First-principles data

Q: What does PBE give for Fe1 H5 La1 (Immm)?
A: The maximum local magnetic moment is 0.64 μ_B, the μ_0M is 0.00 T, the magnitude of the spin polarization at the Fermi level is 0.0 % and the energy by which FM order is favored over the best competing order is -4 meV per magnetic atom.

Task: estimate the r2SCAN+rVV10 result for Ge1 O6 Pb2 Si1 (R-3).
Answer: bulk modulus K 49 GPa

Task: estimate the r²SCAN result for Pt1 Zn1 (Pm-3m) (spin polarisation off).
Answer: D_calc 15.30 g/cm³, E_coh 4.15 eV atom⁻¹ and density of states at the Fermi energy 0.463 per eV per atom

Q: What does PBEsol give for Ge1 Si3 (P3m1) ((0001) in-plane biaxial strain of +0.8%)?
A: The softest optical mode frequency at q = 0 (negative if unstable) is 79.51 cm^-1, the mean κ_lat (T = 300 K) is 58.99 W m-1 K-1, the κ_ph(300 K) perpendicular to the c axis is 68.84 W m-1 K-1 and the isotropic average of the lattice thermal conductivity tensor at 300 K in the absence of isotopic disorder is 66.10 W m-1 K-1.
In the lab, Si0.75Ge0.25 (alloy, amorphous) shows a thermal conductivity of 0.76 W/(m K) (298 K, sputtered film, out-of-plane) and a thermal conductivity of 0.76 W/(m K) (298 K, cross-plane, sputtered film).